- Ir6GaAl5 in Cmmm, on the lattice of Co6GaAl5: HSE06 average DOS within approximately ±0.4 eV of the Fermi level 0.139 states/eV per atom
- Zn<sub>3</sub>Sn<sub>2</sub>O<sub>7</sub> in Cmc2<sub>1</sub>: r²SCAN effective mass of electrons along the crystallographic a axis 0.21 m₀, electron mass parallel to the c-axis 0.22 m₀, m<sub>e</sub>*[010] 0.23 m₀
- Hf<sub>3</sub>C<sub>2</sub>P in P6<sub>3</sub>/mmc: r²SCAN carbon electric field gradient (V<sub>zz</sub>) 0.32 ×10²¹ V/m², asymmetry parameter of the electric field gradient at C 0.00, phosphorus electric field gradient (V<sub>zz</sub>) -0.54 ×10²¹ V/m², asymmetry parameter of the electric field gradient at P 0.00
- ZrMo<sub>3</sub>B<sub>2</sub>C<sub>2</sub> in Amm2: r²SCAN Zr 4d electron count per atom (filled states) 2.9, Mo 4d electron count per atom (filled states) 5.0, Mo 4d-band center vs. E<sub>F</sub> (occupied states) -3.62 eV, B 2p electron count per atom (filled states) 2.4, B 2p-band center vs. E<sub>F</sub> (occupied states) -4.94 eV, C 2p electron count per atom (filled states) 3.2
- Rh<sub>3</sub>Zn in Pm-3m: HSEsol+SOC average DOS within approximately ±0.2 eV of the Fermi level 0.646 states/eV per atom, average Fermi velocity 5.191 10⁵ m/s
- chalcopyrite ZnGeAs2 in I-42d: r²SCAN (remark: signs depend on the cell's orientation) piezoelectric stress coefficient e<sub>14</sub> -0.10 C m⁻², piezoelectric stress coefficient e<sub>36</sub> -0.17 C m⁻²
- PdPt<sub>2</sub>In<sub>4</sub> in R-3m: r²SCAN interband contribution to ε<sub>2</sub> at 0.5 eV 100, interband contribution to ε<sub>2</sub> at 0.75 eV 59, interband contribution to ε<sub>2</sub> at 1 eV 32, interband contribution to ε<sub>2</sub> at 1.25 eV 18, interband contribution to ε<sub>2</sub> at 1.5 eV 14, interband contribution to ε<sub>2</sub> at 2 eV 11
- Cs3AuS2 in R-3c: r2SCAN+rVV10 ΔE(VB1–VB2) 0.00 eV
- Zr<sub>5</sub>TiPd<sub>4</sub> in P4/mmm: r²SCAN E<sub>form</sub> -0.48 eV atom⁻¹
- Sc4GeTe4 in C2/m: r2SCAN+rVV10 elastic stiffness constant C<sub>46</sub> -4.7 GPa
- tetragonal Sr<sub>2</sub>CaWO<sub>6</sub>, p-type transport: r2SCAN + SOC S (900 K, doping 1e+18 cm⁻³) 898 μV/K, S (900 K, doping 1e+19 cm⁻³) 699 μV/K, S (900 K, doping 1e+20 cm⁻³) 501 μV/K, S (900 K, doping 1e+21 cm⁻³) 303 μV/K
- FeRh3Ir4 in C2/m: r²SCAN average QTAIM atomic volume of Fe 9.7 Å^3, average QTAIM atomic volume of Rh 13.5 Å^3, average QTAIM atomic volume of Ir 15.2 Å^3
- Pt<sub>2</sub>Sn<sub>3</sub> in R-3c, Pb atom occupying a Sn lattice site, substitution level 1/18: rev-vdW-DF2 average DOS within approximately ±0.4 eV of the Fermi level 0.429 states/eV per atom
- La<sub>5</sub>AuIn<sub>2</sub> in I4/mcm: r²SCAN net magnetization 0.02 μB/atom
- OsICl₆ in C2/m: r2SCAN+rVV10 E_above_hull 28 meV atom⁻¹, cohesive energy E<sub>c</sub> 2.78 eV atom⁻¹, density 3.96 g/cm3, formation energy with SOC -0.550 eV atom⁻¹
- SrF<sub>2</sub> in P-62m: WC computed smallest direct gap 6.777 eV